Computed values

* PbSi4C3Ge2 [Imm2]: GFN1-xTB (tight binding) cell volume V (20 atoms) 340.5 Å³
* CoPtGa2O6 (cobalt platinum gallium oxide) [R3]: r2SCAN+U cell volume V (hexagonal axes, 30 atoms) 306.3 Å³
* TiPt3Al8 [C222]: DFT-PBEsol cell volume V 395.5 Å³, number of formula units Z 2, volume per atom 16.48 Å³
* Zr-Pd-Al compound ZrPd4Al3 [R-3m]: DFT (r2SCAN) cell volume V (hexagonal axes, Z = 3) 374.6 Å³, volume per atom 15.61 Å³
* Pt-Ni-Cu compound PtNiCu2 [I4/mmm]: DFT (LDA) cell volume V 94.33 Å³, number of formula units Z 2, volume per atom 11.79 Å³
* InGa2AlP4 (indium gallium aluminum phosphide) [R3m]: vdW-DF cell volume V (hexagonal axes) 563.0 Å³, number of formula units Z 3
* elemental ruthenium [Fmm2]: DFT (r2SCAN) cell volume V (12 atoms) 164.4 Å³, volume per atom 13.70 Å³
* Cs2Ag2SeTe [P-6m2]: MACE-MPA-0 (machine-learned potential) cell volume V 219.4 Å³, number of formula units Z 1, volume per atom 36.57 Å³
* Mg4HgIn [Amm2]: DFT (r2SCAN) cell volume V 259.1 Å³, number of atoms in the cell 12
* CaCd3ZnTe5 [R3m]: DFT-PBEsol cell volume V (hexagonal axes, 30 atoms) 1031 Å³
* Au-Cu-Zn compound AuCuZn4 [C2/m]: DFT (r2SCAN) cell volume V (Z = 2) 168.6 Å³
* MnVSi2 [P21]: DFT-PBEsol cell volume V (8 atoms) 96.14 Å³, volume per atom 12.02 Å³